Simulation summary

DFT (r2SCAN) run on ordered Sc2CTe0.5S0.5 (P-6m2, No. 187) finished: ε″ (interband, 0.5 eV) = 6.7, ε″ (interband, 0.75 eV) = 8.5, ε″ (interband, 1 eV) = 9.5, ε″ (interband, 1.25 eV) = 6.4, ε″ (interband, 1.5 eV) = 3.4, ε″ (interband, 2 eV) = 7.9
DFT (r2SCAN) run on NdPt2Ge2 (P4/nmm) finished: ε″ (interband, 0.5 eV) = 55, ε″ (interband, 0.75 eV) = 44, ε″ (interband, 1 eV) = 32, ε″ (interband, 1.25 eV) = 24, ε″ (interband, 1.5 eV) = 19, ε″ (interband, 2 eV) = 12